zirconium iron copper phosphide (Zr3Fe2Cu2P4) (space group No. 164) by r²SCAN => volume 15.0 Å³/atom
Ga2AlP2As (space group No. 164), P = 6 GPa by HSE => volume 16.3 Å³/atom
C12H8Br2N2O2Os (space group No. 7) by r2SCAN+rVV10 => mean Bader charge (N) -1.32 e, mean Bader charge (H) 0.11 e, mean Bader charge (Os) 1.26 e, mean Bader charge (C) 0.33 e, mean Bader charge (O) -1.21 e, mean Bader charge (Br) -0.49 e
Ni2Ge3O6(CO3)2 (space group No. 12) by r2SCAN+U => calculated band gap 3.17 eV
silver manganese vanadium chloride (AgMnVCl6) (space group No. 163) by HSE => calculated band gap 2.17 eV
iron tantalum oxide (Fe4Ta2O9) (space group No. 9) by r2SCAN+U shifted to the HSE06 gap => onset of direct absorption at 1 per μm 3.17 eV, calculated onset above band gap 0.12 eV, onset of direct absorption at 10 per μm 4.55 eV, direct absorption at 589 nm 0.00 per μm, efficiency of an ideal solar cell 0.5 μm thick by direct absorption 2.9 %
potassium manganese bromide (KMnBr3) (space group No. 62) by r2SCAN+U+rVV10 => elastic constant (C11) 31.9 GPa, elastic constant (C12) 18.3 GPa, elastic constant (C13) 18.6 GPa, elastic constant (C22) 47.9 GPa, elastic constant (C23) 15.6 GPa, elastic constant (C33) 39.7 GPa
CsTlRuBr6 (space group F-43m) by GGA-PBEsol => formation energy -0.91 eV/atom
RbSrSbCl6 (space group No. 149), with the lattice vectors of RbCaSbCl6 by r²SCAN (remark: without LO-TO splitting) => highest zone-center phonon frequency 249 cm-1
gadolinium yttrium oxide (Gd5Y3O12) (space group No. 24) by r2SCAN and HSE06 => electronic permittivity 3.62, ionic permittivity 9.82, refractive index 1.90, birefringence 0.000, reflectance below the gap 0.097, electronic polarisability 34.4 Å³ per formula unit
barium platinum oxide (Ba3Pt2O7) (space group No. 9) by r2SCAN+rVV10 => volume 15.9 Å³/atom
BaBOF3 (space group No. 14), temp. 300 K by r²SCAN => lattice thermal conductivity within one 100 nm grain (a) 1.3 W/(m K), lattice thermal conductivity within one 100 nm grain (b) 0.96 W/(m K), lattice thermal conductivity within one 100 nm grain (c) 3.2 W/(m K)